First-principles data

FrRbTl2Cl8 [I-4] | r2SCAN+rVV10 | hull distance: 42 meV atom⁻¹ | theoretical density: 4.05 g/cm³ | DFT+SOC formation energy: -1.406 eV per atom
HoPuRb2Te4 [P2/m, monoclinic] | r2SCAN+rVV10 (remark: 4f levels left out) | hull distance: 1 meV atom⁻¹ | theoretical density: 6.04 g/cm³ | M_tot (excl. 4f): 0.00 μB per formula unit
Mg4MnSeTe4 [I-4, tetragonal] | r2SCAN+rVV10 | hull distance: 21 meV atom⁻¹ | cohesive energy E_c: 3.35 eV per atom | theoretical density: 3.92 g/cm³ | DFT+SOC formation energy: -0.996 eV per atom
GaMo2O8Tl [P-3m1, trigonal] | r²SCAN | hull distance: 6 meV atom⁻¹ | cohesive energy E_c: 5.22 eV per atom | theoretical density: 4.85 g/cm³ | DFT+SOC formation energy: -1.961 eV per atom
ordered Cs0.5Rb0.5ClF4 [I-4, tetragonal] | r²SCAN | hull distance: 23 meV atom⁻¹ | cohesive energy E_c: 2.45 eV per atom | theoretical density: 3.42 g/cm³
AgF6LiPb2 [R-3, rhombohedral] | r²SCAN | hull distance: 30 meV atom⁻¹ | cohesive energy E_c: 3.91 eV per atom | theoretical density: 7.28 g/cm³ | DFT+SOC formation energy: -2.299 eV per atom
C28H40O2 [P-1] | r2SCAN+rVV10 | hull distance: 113 meV atom⁻¹ | cohesive energy E_c: 4.64 eV per atom | theoretical density: 1.17 g/cm³
BiCl6CuK [C2, monoclinic] | r2SCAN+U+rVV10 | hull distance: 49 meV atom⁻¹ | theoretical density: 3.37 g/cm³ | DFT+SOC formation energy: -1.193 eV per atom
Ba3F2O5Y2 [I4/mmm, tetragonal] | r²SCAN | hull distance: 21 meV atom⁻¹ | cohesive energy E_c: 6.10 eV per atom | theoretical density: 5.40 g/cm³
ZnSnF4 [P-1] | r²SCAN | hull distance: 19 meV atom⁻¹ | cohesive energy E_c: 3.85 eV per atom | theoretical density: 5.28 g/cm³ | DFT+SOC formation energy: -2.473 eV per atom
Ag2CdS2Se2Si [Fmm2, orthorhombic] | r²SCAN | hull distance: 38 meV atom⁻¹ | cohesive energy E_c: 3.30 eV per atom | theoretical density: 5.01 g/cm³
Be2Cl6Te7 [Pnnm, orthorhombic] | r2SCAN+rVV10 | hull distance: 0.0 meV atom⁻¹ | cohesive energy E_c: 3.04 eV per atom | theoretical density: 4.24 g/cm³ | DFT+SOC formation energy: -0.826 eV per atom
Cd2PoSe [P-4m2, tetragonal] | r2SCAN+rVV10 | hull distance: 30 meV atom⁻¹ | cohesive energy E_c: 2.44 eV per atom | theoretical density: 6.49 g/cm³ | DFT+SOC formation energy: -0.441 eV per atom
CrO4P [Pnma, orthorhombic] | r2SCAN+U | hull distance: 28 meV atom⁻¹ | theoretical density: 3.80 g/cm³
CaF6Pt [P-31c, trigonal] | r²SCAN | hull distance: 0.0 meV atom⁻¹ | cohesive energy E_c: 4.22 eV per atom | theoretical density: 5.00 g/cm³ | DFT+SOC formation energy: -2.606 eV per atom; vs measured: CaF6Pt (LiSbF6 type, R-3): density 4.86 g/cm³ (powder)
Lu3ScO6 [R-3] | r²SCAN | hull distance: 0.0 meV atom⁻¹ | cohesive energy E_c: 7.27 eV per atom | theoretical density: 8.27 g/cm³